When Zr2FeCo2 in Immm is calculated with DFT-r2SCAN, the shear modulus μ is 43.7 GPa, the Young's modulus is 119 GPa, the Poisson's coefficient ν is 0.36, the ρ_calc is 7.58 g/cc, the inverse volume compressibility is 144 GPa and the A^U is 0.39.